formula & space group & functional & cell volume per atom [Å^3/atom] \\
\hline
Cu$_{2}$Si$_{2}$Sm & I4/mmm & DFT-PBEsol & 16 \\
Cl$_{6}$MoTlV & P3m1 & r2SCAN+U & 30 \\